First-principles data

Formula; Functional; Remark; Vibrational entropy (300 K) [k_B per atom]; ZPVE [meV per atom]
a-C-B (25 at.% B, balance C, density 3.028 g/cm³); r2SCAN+rVV10; "a learned potential made the glass; the glass is under strong stress"; 0.558; 157
a-Si-N-C (30 at.% N and 25 at.% C, balance Si, density 2.381 g/cm³); r2SCAN+rVV10; a learned potential made the glass; 1.32; 101
amorphous aluminum silicon oxynitride (Si/(Al+Si) = 0.44, N/(N+O) = 0.5); r2SCAN+rVV10; a learned potential made the glass; 1.43; 100
amorphous silicon oxynitride (N/(N+O) = 0.78); r2SCAN+rVV10; a learned potential made the glass; 1.25; 111
a-Si0.68B0.32O1.84; r2SCAN+rVV10; a learned potential made the glass; 1.65; 113
a-Al0.52Zr0.2Si0.19Mg0.09O1.65; r2SCAN+rVV10; a learned potential made the glass; 1.77; 87.8
a-Si0.62B0.21Zr0.17O1.9; r2SCAN+rVV10; a learned potential made the glass; 1.79; 103
a-Si-N (43 at.% N, balance Si, density 2.510 g/cm³); r2SCAN+rVV10; a learned potential made the glass; 1.56; 93.7
a-Zr0.36Hf0.26La0.26Mg0.12O1.75; r2SCAN+rVV10; a learned potential made the glass; 2.53; 63.4
Zr0.6B0.26Ta0.14 metallic glass; r2SCAN meta-GGA; a learned potential made the glass; 3.70; 43.3
a-Ge0.29Sn0.27In0.23Zn0.21O1.68; r2SCAN+rVV10; a learned potential made the glass; 2.47; 68.5
a-Nb0.6Ti0.19Hf0.13Zr0.08O2.3; r2SCAN+rVV10; a learned potential made the glass; 2.27; 71.8